Computed values

| Crystal | Symmetry | System | Functional | Remark | Result |
|---|---|---|---|---|---|
| MnV5B8 | C2 | (100)-plane biaxial strain: -1.5% | DFT (PBEsol) | doubtful | highest spin moment of any atom 0.000 μ_B |
| pyrite-type magnesium peroxide | - | - | MACE-MPA-0 (machine-learned potential) | - | min. optical phonon freq. at Γ (imag. as negative) 179.5 cm⁻¹ |
| RbGeSbBr6 | P312 | - | r2SCAN+rVV10 | - | electric field gradient Vzz at Rb -0.92 ×10²¹ V/m²; EFG asymmetry (Rb) 0.00; unsigned quadrupole coupling constant (QCC) of Rb 2.98 MHz; highest ν_NQR(Rb) 1.49 MHz; electric field gradient Vzz at Ge -0.26 ×10²¹ V/m²; EFG asymmetry (Ge) 0.00 |
| CaY2Au6(110) surface | I4/mmm | - | DFT (r2SCAN) | - | work function φ 3.6 eV |